DFT results

1. Mo<sub>2</sub>Nb<sub>2</sub>CN (space group P3m1): OFR2 cell volume (6 atoms) 78.10 Å³, volume per atom 13.02 Å³